Ba7Ti2Ta4O21 (space group No. 166) was studied in r2SCAN + SOC, where its hole-band spin splitting equals 0.00 meV, its α (VB spin splitting) equals 0.00 eV Å, its spin-orbit-induced spin splitting in the conduction band equals 0.00 meV and its conduction-band spin-splitting coefficient α equals 0.00 eV Å.
A dilute N solute in cubic titanium carbide was studied in r2SCAN, where its enthalpy of solution of N substituting for C equals -3.29 eV, its E_sol(N_C) at the solubility limit equals -0.14 eV and its misfit volume of substitutional nitrogen on the carbon sublattice equals -1.4 Å3.
Nb6PdSn (space group Cmmm) was studied in r2SCAN, where its electronic density of states N(EF) with SO coupling equals 0.87 per eV per atom.
Within r2SCAN+rVV10, a tetragonal InGaSb2(100) [zincblende (110)]/cubic C(110) stack is found to have a shortest distance across the interface of 1.99 Å.
Within r2SCAN+U+rVV10, HfTiCl6 (space group No. 163) is found to have a mean Bader charge on hafnium atoms of 2.48 e, a mean Bader charge on titanium atoms of 1.56 e and a mean Bader charge on chlorine atoms of -0.67 e.
Cs8Sb2Te (space group No. 71) was studied in r2SCAN+rVV10, where its energy separation between the two highest valence bands equals 0.01 eV.
Within r2SCAN, the MnRhP (001) surface (space group No. 62) (7.0 Å film) is found to have a work function φ of 4.34 eV.
Within r2SCAN, Cu2AsSe3 (space group No. 43) is found to have a mean Bader charge on copper atoms of 0.46 e, a mean Bader charge on arsenic atoms of 0.54 e and a mean Bader charge on selenium atoms of -0.49 e.